Computed values

rev-vdW-DF2 run on HfTiSSe2Te (Pm) finished: conventional cell volume = 145.3 Å³, number of atoms in the cell = 6
r2SCAN run on Ba2Sr2Pd3 (C2/m) finished: unit cell volume = 468.3 Å³, number of formula units Z = 2